DFT results

HSE gives Ag2SnGeBr6 (space group R3, #146) (-3% uniaxial strain along [0001]) (remark: doubtful: two programs disagree under PBEsol) a maximum distance from Br to its first-shell neighbors of 3.428 angstrom. r²SCAN predicts that AcBr2I (space group Cmcm, #63) has a maximum distance from Br to its first-shell neighbors of 3.999 angstrom.